First-principles data

Se (P3_121) was studied in DFT (LDA), where its unit-cell volume (3 atoms) equals 68.60 Å³.

Within PET-OMat-S (machine-learned potential), HgK2Se2 (I4/mmm) is found to have a unit-cell volume (Z = 2) of 396.7 Å³.